[r2SCAN+rVV10] TaVSbTe6 in P3: cell volume V (Z = 8) = 2087 Å³, volume per atom = 28.98 Å³
[HSE12] MgBeAsH in P3m1: cell volume V (Z = 1) = 51.47 Å³
[LDA] Ca2Cu intermetallic in Pnma: cell volume V (Z = 4) = 322.5 Å³, volume per atom = 26.87 Å³
[PET-OMat-S (machine-learned potential)] GeSi2O6 in C222: cell volume V = 268.0 Å³, number of atoms in the cell = 18
[WC] W in Im-3m: cell volume V (2 atoms) = 31.62 Å³
[LDA] NaN3 in C2/m: cell volume V (8 atoms) = 101.4 Å³
[r2SCAN] RaPd5 intermetallic in P6/mmm: cell volume V = 118.9 Å³, number of atoms in the cell = 6
[r2SCAN] BaSr3Cu intermetallic in Pm-3m: cell volume V = 239.8 Å³, number of formula units Z = 1